DFT results

Within r2SCAN meta-GGA, monoclinic Ca2Li3O6Ta (C2/m) is found to have a formation enthalpy of -2.84 eV/atom. triclinic InPS3Se (P1) (+1.5% uniaxial deformation along [001]) was studied in GGA-PBEsol, where its lowest Γ-point phonon frequency excluding acoustic modes (imaginary reported as negative) equals 61.52 cm⁻¹, its average high-frequency dielectric constant equals 6.425 and its long-wavelength refractive index n∞ averaged over polarisation directions equals 2.535. Within r2SCAN meta-GGA, Ba2PdGa10 (I4/mmm) is found to have a DOS(EF) of 0.30 per eV per atom. orthorhombic BrOTi (Pmmn) (geometry from r2SCAN+U with rVV10 dispersion) was studied in CAM-B3LYP, where its calculated band gap Eg equals 5.71 eV. Measurements on it find a band gap of 1.65 eV (bulk). Within r2SCAN meta-GGA, rhombohedral Co6Nb3Ta4 (R-3m) is found to have a total magnetic moment per atom of 0.00 μB per atom. Within r2SCAN meta-GGA, Ti4AsTe5 (C2/m) is found to have a stiffness coefficient c46 of -4.5 GPa. trigonal Bi4S3Sb2 (P-3m1) ((0001) biaxial strain, ε = +2.25%) was studied in PET-OMat-S+D3(BJ) (machine-learned potential), where its lowest Γ-point phonon frequency excluding acoustic modes (imaginary reported as negative) equals 24.54 cm⁻¹. cubic NpRh3 (Pm-3m) was studied in r2SCAN meta-GGA, where its perceptual lightness L* equals 80, its a* (CIELAB colour) equals 2, its colour coordinate b* equals 13 and its chroma in the CIE L*a*b* colour space equals 13. Within GGA-PBEsol, tetragonal AgCs3CuI (P4/mmm) ((1+1) SL) is found to have a volume of 41.5 Å^3/atom. VNiAs (Pnma) was studied in r2SCAN meta-GGA, where its maximum integrated spin magnetization within an atomic sphere equals 1.80 μ_B and its total energy of the lowest non-AM ordering minus that of the lowest AM ordering equals -57 meV per magnetic atom. V_Sr in monoclinic MgN5O2P3Sr (P2_1/c) was studied in r2SCAN with HSE06 band edges, where its (1−/2−) defect level above the top of the valence band equals 1.55 eV and its (1−/2−) defect level below the bottom of the conduction band equals 4.07 eV. Hg_Cd in tetragonal ordered Hg0.25Cd0.75Te (P-4m2) (defect at 2f (0.5, 0.5, 0.25), synthesis conditions under which it forms most readily) was studied in r2SCAN+rVV10 with HSE06 band edges, where its formation energy (charge +2, Fermi level at VBM) equals 1.01 eV and its formation energy (charge 0, Fermi level at VBM) equals 0.02 eV. monoclinic CaFeIn3O4 (Cm) was studied in r2SCAN meta-GGA, where its mass per unit volume equals 6.58 g cm⁻³, its energy relative to competing phases equals 70 meV/atom, its E_coh equals 4.50 eV/atom and its DOS at EF equals 0.12 per eV per atom. C38-type AlGeMn was studied in r2SCAN meta-GGA, where its mass per unit volume equals 5.76 g cm⁻³, its energy relative to competing phases equals 20 meV/atom, its E_coh equals 3.76 eV/atom and its DOS at EF equals 0.31 per eV per atom. In the lab, it shows a density of 5.65 g/cm³ (tetragonal). the (10-11) rhombohedral Co2Cu3Ni2 surface (R-3m) (8.5 Å thick) was studied in GGA-PBEsol, where its work function Φ equals 4.73 eV. Within r2SCAN meta-GGA, orthorhombic Ga2Ta3Zr (Fmm2) is found to have a cell length a of 5.166 Å, a lattice parameter b of 9.071 Å, a cell length c of 8.953 Å, a mass per unit volume of 12.25 g cm⁻³ and a mean nearest-neighbor separation of 2.679 Å. Within r2SCAN+U, trigonal AsBaMnO6 (P312) (evaluated at temperature T = 300 K) is found to have a frequency ω at which the normalized cumulative κL reaches 50% of 60 cm⁻¹ and a frequency ω at which the normalized cumulative κL reaches 90% of 158 cm⁻¹. Within r2SCAN meta-GGA, tetragonal In2SrZn2 (I4/mmm) is found to have a perceptual lightness L* of 81, an a* (CIELAB colour) of 0.00, a colour coordinate b* of 2 and a chroma in the CIE L*a*b* colour space of 2. Within HSE06 with spin–orbit coupling, conduction-band electrons in cubic Ba2HfO6Pt (Fm-3m) is found to have a largest ratio of power factor to scattering time at 300 K of 38 ×10¹⁰ W/(m K² s), a largest ratio of power factor to scattering time at 600 K of 87 ×10¹⁰ W/(m K² s) and a largest ratio of power factor to scattering time at 900 K of 130 ×10¹⁰ W/(m K² s). Within r2SCAN with HSE06 band edges, Cl_O in rhombohedral AuFO (R-3) (remark: further charges may be stable) is found to have a ZPL (h⁺ capture at q = 0) of 2.13 eV, a lattice relaxation energy for hole capture by the 0 charge state of 0.27 eV, an average phonon energy for hole capture in charge state 0 of 45 meV and a PL band maximum ħω_max for radiative capture of a VBM hole in charge state 0 of 1.86 eV. The (001) surface of Ca2Sb2O2Se3 (C2/m) (ending in half a plane of Se over Sb) was studied in r2SCAN meta-GGA, where its isotropic surface stress f (tensile positive) equals 0.6 N/m. Sb on Ge's site in Mg2GeS4 (Pnma) was studied in r2SCAN with HSE06 band edges, where its (1+/0) defect level above the top of the valence band equals 2.05 eV, its donor ionization energy (1+/0) equals 1.45 eV, its acceptor ionization energy (0/1−) equals 2.37 eV and its (0/1−) defect level below the bottom of the conduction band equals 1.13 eV. CaYRh2 (Cmmm) was studied in WC, where its density of electronic states g(E) within roughly 0.4 eV on either side of the Fermi level equals 0.422 states/eV per atom. Within HSE06 hybrid DFT, tetragonal IrSi3Tb (I4mm) is found to have an intrinsic electrical conductivity divided by the relaxation time at 300 K of 410 ×10¹⁸ per Ω m s, an intrinsic electrical conductivity divided by the relaxation time at 600 K of 410 ×10¹⁸ per Ω m s and an intrinsic electrical conductivity divided by the relaxation time at 900 K of 410 ×10¹⁸ per Ω m s.